| formula | space group | system | functional | remark | result |
|---|---|---|---|---|---|
| Ag6Ba2La | P6/mmm | (10-10) slab, 21.6 Å film | HSE12s | doubtful | density of states within about 0.2 eV of the Fermi level 0.518 states/eV per atom |
| GeNi4Sb3Sr2 | P-4m2 | - | r2SCAN | - | energy of formation -0.56 eV/atom |
| BCo | I41/amd | -1% biaxial strain in the (001) plane | MACE-MPA-0 (machine-learned potential) | - | energy relative to the unstrained cell 2.082 meV/atom; mean in-plane stress, positive in tension -4.245 GPa |
| K8I3BrCl4 | R-3m | - | r2SCAN+rVV10 | - | distance to the next valence band 0.00 eV |
| C6H10INO2 | P-1 | at 2 GPa | r2SCAN+D3(BJ) | doubtful | mean electron mass 3.02 m_e |
| Cr5RhIr6 | Immm | - | r2SCAN | - | electrons per atom (filled shells, Cr 3d) 5.0; band centre from the Fermi level (filled shells, Cr 3d) -2.07 eV; electrons per atom (filled shells, Rh 4d) 8.2; band centre from the Fermi level (filled shells, Rh 4d) -3.39 eV; electrons per atom (filled shells, Ir 5d) 7.9; band centre from the Fermi level (filled shells, Ir 5d) -3.32 eV |
| CaMnFeSi2 | I-4m2 | - | r2SCAN | - | net moment 0.00 μB/atom |
| CsCl-type AgLa | Pm-3m | - | LDA | - | energy of formation -0.22 eV/atom |
| Cu3Pt | Pmm2 | -3% uniaxial strain along [010] | PET-OMat-S (machine-learned potential) | - | energy relative to the unstrained cell 7.562 meV/atom; uniaxial stress, positive in tension -6.194 GPa |
| Cu8O17Sr8 | C2/m | - | HSE06 | - | computed band gap 0.00 eV |
| alpha-BeH2 | - | - | r2SCAN | - | nearest neighbours (Be–H) 1.43 Å |
| Ir2Nb3Ti3 | R32 | - | r2SCAN | - | elastic constant (C11) 313 GPa; elastic constant (C12) 150 GPa; elastic constant (C13) 163 GPa; elastic constant (C33) 297 GPa; elastic constant (C44) 98.9 GPa; elastic constant (C14) 20.8 GPa |
| BaAg2GeSe3S | P1 | - | r2SCAN and r2SCAN+rVV10 | - | electronic permittivity 6.82; ionic permittivity 5.28; refractive index 2.61; birefringence 0.241; reflectance below the gap 0.199; electronic polarisability 32.3 Å³ per formula unit |
| Sr2Pd2Si3Ge3 | C2 | - | PBEsol | - | volume 19.1 Å³/atom |
| Li3TlTiS4 | P-43m | Co on Li's site | r2SCAN+rVV10 with HSE06 band edges | further charges may be stable | transition level above valence band (+1/0) 1.88 eV; transition level below conduction band (+1/0) 1.72 eV; transition level above valence band (0/-1) 3.41 eV; transition level below conduction band (0/-1) 0.19 eV |
| Se4SnTe | P2/m | electron carriers | HSE06+SOC | - | Seebeck coefficient at 900 K (doping 1e+18 per cm³) 15 μV/K; Seebeck coefficient at 900 K (doping 1e+19 per cm³) -33 μV/K; Seebeck coefficient at 900 K (doping 1e+20 per cm³) -135 μV/K |